Computed values

Compound, Symmetry, Functional, Transport spin polarization (negative if minority spins dominate) [%], Minimum directional plasma frequency [eV], Highest Drude plasma frequency along any direction [eV], ρλ product [10⁻¹⁶ Ω m²], (ρλ)_min (best transport axis) [10⁻¹⁶ Ω m²], ρλ along the worst axis [10⁻¹⁶ Ω m²]
Pt6ZrHf, No. 194, r2SCAN meta-GGA, 0.00, 1.83, 2.61, 66.8, 42.5, 93.6
rock-salt hafnium mononitride, No. 225, r2SCAN meta-GGA, 0.00, 9.34, 9.34, 6.6, 6.6, 6.6